Calculated properties

| Crystal | Symmetry | Method | Result | experiment |
|---|---|---|---|---|
| B6 Ba1 F2 O24 Si3 Y6 | P3m1 | r2SCAN | vibrational entropy (50 K) 29 J/(mol K); vibrational entropy (100 K) 130 J/(mol K); vibrational entropy (200 K) 378 J/(mol K); vibrational entropy (298 K) 609 J/(mol K); vibrational entropy (600 K) 1163 J/(mol K); vibrational entropy (1000 K) 1646 J/(mol K) | - |
| Si2 V1 | I4/mmm | PBEsol+DMFT | electronic heat capacity coefficient γ 3.273 mJ/(mol K²) | Si2 V1 (P6222): Sommerfeld coefficient 6.06 mJ/(mol K²) (low-temperature specific heat) |
| Li4Rh4PbSi3 | I4mm | PBEsol+DMFT | electronic heat capacity coefficient γ 6.10 mJ/(mol K²) | - |
| Co1 Ir3 | P4/mmm | r2SCAN | energy above hull 30 meV/atom; cohesive energy 6.49 eV/atom; states at Fermi level 0.84 per eV per atom; unenhanced Sommerfeld coefficient 7.88 mJ/(mol K²); density 19.65 g/cm³; formation energy with spin-orbit coupling 0.024 eV/atom | - |